Simulation summary

Calculations on Sn3Si2 (I41/amd) with HSE06 (remark: without LO-TO splitting) yield a top optical phonon of 400 cm-1.

Calculations on Si5CGe4 (I-4m2) (+2.4% shear strain between [110] and [001]) with PET-OMAD-S (machine-learned potential) (remark: without LO-TO splitting) yield a top optical phonon of 544 cm-1.